Calculated properties

## PtAgBi$_6$ (R$\bar{3}$)
r2SCAN+rVV10 results
Drude plasma energy ħΩ_p: 4.57 eV
root mean square (RMS) electron velocity on the Fermi surface: 7.46 ×10⁵ m/s
ρ$_{0λ}$ product: 18.7 ×10⁻¹⁶ Ω m²
minimum unscreened plasma frequency: 4.56 eV
maximum plasma frequency: 4.59 eV
resistivity–mean free path product along the best axis: 18.5 ×10⁻¹⁶ Ω m²

## RbCd$_4$P$_2$As (R$\bar{3}$m), biaxial ε$_∥$ = +1.5%, (0001) plane
hybrid DFT (HSE06) results
theoretical E$_g$^dir: 0.465 eV

## P63/mmc BaAgP(0001) on C2221 Y3TaO7(110)
r2SCAN+rVV10 with HSE06 band edges results
barrier height for holes going from BaAgP to Y$_3$TaO$_7$: 4.28 eV
barrier height for electrons going from Y$_3$TaO$_7$ to BaAgP: -0.05 eV

## Ti4Al5 (I4/mmm), neutral Al vacancy (next to 6 Al and 6 Ti), 27-atom cell
DFT-PBEsol results
DOS near E$_F$ (about ±0.4 eV): 0.794 states/eV per atom

## Cl3RbSr (Pnma)
r2SCAN+rVV10 results
rms displacement u$_{rms}$ of Rb along [100] at T = 298 K: 0.175 Å
u$_{rms}$(Rb) along b at 298 K: 0.213 Å
Rb c-axis RMS displacement at 298 K: 0.206 Å
rms displacement u$_{rms}$ of Sr along [100] at T = 298 K: 0.129 Å
u$_{rms}$(Sr) along b at 298 K: 0.143 Å
Sr c-axis RMS displacement at 298 K: 0.146 Å

## VNbWC$_3$ (I4mm)
hybrid DFT (HSE06) results
bulk elastic modulus: 338 GPa

## BaYb$_6$Si$_7$O$_{24}$ (P2$_1$/m)
DFT (r2SCAN) results
size of the spin moment per ytterbium atom with spin-orbit interaction included: 0.87 μB
net spin magnetic moment including spin–orbit interaction: 1.83 μB per formula unit

## Tl$_2$Ni$_3$Se$_4$ (Fmmm), T/K = 300
DFT (r2SCAN) results
lattice thermal conductivity: 0.63 W/(m K)
κ$_L$ (isotopically pure): 0.64 W/(m K)
lattice thermal conductivity at a crystallite size of 100 nm: 0.60 W/(m K)
phonon thermal diffusivity: 0.36 mm²/s
constant-volume volumetric heat capacity ρc_v: 1.74 MJ/(m³ K)
heat-capacity-weighted mean anharmonic linewidth relative to frequency (%): 6.1

## Y4Sb3S (Cmmm)
r2SCAN+rVV10 results
resistivity × MFP, worst axis: 29.1 ×10⁻¹⁶ Ω m²

## Na$_2$S$_2$O$_5$ (P2$_1$/c)
r2SCAN shifted to the HSE06 gap results
direct optical absorption onset E$_{onset}$ at 1 μm⁻¹: 4.90 eV
theoretical energy difference ΔE (absorption onset minus band gap): 0.01 eV
direct optical absorption onset E$_{onset}$ at 10 μm⁻¹: 5.00 eV
absorption coefficient at 589 nm from direct transitions: 0.00 per μm
ideal solar cell efficiency for a 0.5 μm thick absorber with direct absorption only: 0.0 %

## SrIn$_3$Al (I4mm)
DFT (r2SCAN) results
modulus of rigidity (G): 17.8 GPa
Young modulus: 47.2 GPa
Poisson ratio: 0.33
crystal density: 5.61 g cm⁻³
bulk modulus under hydrostatic loading: 45.4 GPa
universal anisotropy index A^U: 1.2

## Tl$_2$MgHgCl$_6$ (P2$_1$/c)
r2SCAN+rVV10 results
band center ε_3p − E$_{VBM}$ of occupied Cl states: -1.83 eV